First-principles data

crystal & space group & system & theory & remark & result \\
\hline
RuIr$_2$Co & I$\bar{4}$m2, tetragonal & $\mathrm{Pt_{Ru}}$, 20% Pt doping & HISS & doubtful: the cell isn't fully relaxed & density of electronic states g(E) within roughly 0.4 eV on either side of the Fermi level 0.667 states/eV per atom \\
Ag8In3 & C2/m & - & HSE06 & - & density of electronic states g(E) within roughly 0.4 eV on either side of the Fermi level 0.238 states/eV per atom \\
HfZrN$_2$ & Pmmn, orthorhombic & - & HSE06 & - & density of electronic states g(E) within roughly 0.4 eV on either side of the Fermi level 0.201 states/eV per atom \\
WRh$_3$ & P6$_3$/mmc, hexagonal & $\mathrm{Sr_{Rh}}$, 5.56% Sr doping & PBEsol & - & density of electronic states g(E) within roughly 0.4 eV on either side of the Fermi level 0.773 states/eV per atom \\
Y$_2$PtCu$_4$Ga$_3$ & P$\bar{4}$m2, tetragonal & $\mathrm{Zr_{Y}}$, 1 out of 8 & BEEF-vdW & - & density of electronic states g(E) within roughly 0.4 eV on either side of the Fermi level 0.548 states/eV per atom \\
Rh$_3$Pt$_5$ & I4/mmm, tetragonal & $\mathrm{Ag_{Pt}}$ (next to 6 Pt and 6 Rh), 1 out of 20 & r2SCAN & - & density of electronic states g(E) within roughly 0.4 eV on either side of the Fermi level 1.498 states/eV per atom \\
ZrS & P4/nmm, tetragonal & $\mathrm{Re_{Zr}}$, 1 out of 16 & optB88-vdW & - & density of electronic states g(E) within roughly 0.4 eV on either side of the Fermi level 0.498 states/eV per atom \\
LuGaC & P21/m & - & optB88-vdW & - & density of electronic states g(E) within roughly 0.4 eV on either side of the Fermi level 0.128 states/eV per atom \\
Mn2 Si2 Y1 & I4/mmm & Mo_Mn, sublattice concentration 1/10 & r2SCAN & - & density of electronic states g(E) within roughly 0.4 eV on either side of the Fermi level 0.558 states/eV per atom; spin polarization near E$_F$ -13.80 %; total spin moment m$_s$ of the cell 21.55 μ_B; highest spin moment of any atom 2.837 μ_B \\
Ti$_2$TaAl$_3$ & Cmmm, orthorhombic & neutral $\mathrm{V_{Ti}}$, 36-atom supercell & r2SCAN & - & density of electronic states g(E) within roughly 0.4 eV on either side of the Fermi level 0.661 states/eV per atom \\
Pd$_6$Cu$_5$Ge & Immm, orthorhombic & - & LDA & - & density of electronic states g(E) within roughly 0.4 eV on either side of the Fermi level 0.290 states/eV per atom \\
Ti$_2$VMoTe$_8$ & Pmm2, orthorhombic & - & LDA & - & density of electronic states g(E) within roughly 0.4 eV on either side of the Fermi level 0.664 states/eV per atom; highest spin moment of any atom 0.001 μ_B \\
Sr2W3O8 & C2/m & -3.6% biaxial strain in the (010) plane & MS-PBEl & - & density of electronic states g(E) within roughly 0.4 eV on either side of the Fermi level 0.111 states/eV per atom \\
Fr$_2$AlSb$_2$ & C2/c, monoclinic & neutral $\mathrm{Al_{Sb}}$, 30-atom supercell & PBEsol & doubtful: it relaxed to a cell whose proportions differ from the given one's by over 8% & density of electronic states g(E) within roughly 0.4 eV on either side of the Fermi level 0.557 states/eV per atom \\
NiTa$_2$S$_6$ & - & neutral $\mathrm{V_{S}}$ (next to 1 Ni) in a sheet, 27-atom supercell & r2SCAN & - & density of electronic states g(E) within roughly 0.4 eV on either side of the Fermi level 0.212 states/eV per atom; spin polarization near E$_F$ 4.21 %; highest spin moment of any atom 0.682 μ_B \\
SrPd$_4$In$_6$ & I$\bar{4}$2m, tetragonal & $\mathrm{Ag_{Pd}}$, 1 out of 12 & r2SCAN & - & density of electronic states g(E) within roughly 0.4 eV on either side of the Fermi level 0.409 states/eV per atom \\
Nb3CuAu2Zn6 & Cmmm & -1.2% uniaxial strain along [010] & vdW-DF2 & - & density of electronic states g(E) within roughly 0.4 eV on either side of the Fermi level 0.462 states/eV per atom; strain energy 0.303 meV atom⁻¹; σ (uniaxial, tension positive) -0.545 GPa \\
Ruddlesden–Popper Sr$_3$Ru$_2$O$_7$ & I4/mmm, tetragonal & -0.8% (001) biaxial strain & r2SCAN & - & density of electronic states g(E) within roughly 0.4 eV on either side of the Fermi level 0.259 states/eV per atom; spin polarization near E$_F$ -81.26 %; highest spin moment of any atom 1.428 μ_B; strain energy 2.218 meV atom⁻¹; mean in-plane stress (negative in compression) -2.824 GPa \\
Cu$_2$CoGeO$_5$ & C2/m, monoclinic & - & optB88-vdW & - & density of electronic states g(E) within roughly 0.4 eV on either side of the Fermi level 0.579 states/eV per atom; spin polarization near E$_F$ -35.56 %; highest spin moment of any atom 2.535 μ_B \\
Li$_3$SrTa$_4$O$_{12}$ & Im$\bar{3}$, cubic & - & r2SCAN-L & - & density of electronic states g(E) within roughly 0.4 eV on either side of the Fermi level 0.143 states/eV per atom \\
La$_6$Sn$_3$O$_2$ & I4/mmm, tetragonal & - & HSE06 & - & density of electronic states g(E) within roughly 0.4 eV on either side of the Fermi level 0.417 states/eV per atom \\
ZrTa3Ga2 & Fmm2 & Hf substituting for Ta (next to 4 Ga, 8 Ta and 3 Zr), 1 in 18 & v2-sregTM & - & density of electronic states g(E) within roughly 0.4 eV on either side of the Fermi level 0.474 states/eV per atom \\
Cu$_9$NTe$_3$ & Pm$\bar{3}$m, cubic & - & PBEsol & - & density of electronic states g(E) within roughly 0.4 eV on either side of the Fermi level 0.269 states/eV per atom; polycrystalline shear modulus in the Voigt-Reuss-Hill approximation 13.78 GPa; Young's modulus (Voigt–Reuss–Hill average) 39.56 GPa; single-crystal elastic constant C11 110.5 GPa; single-crystal elastic constant C12 96.99 GPa; single-crystal elastic constant C44 22.10 GPa \\
Cd$_3$Mg$_2$Cu$_2$As$_4$ & P$\bar{3}$m1, trigonal & - & PBEsol & - & density of electronic states g(E) within roughly 0.4 eV on either side of the Fermi level 0.202 states/eV per atom \\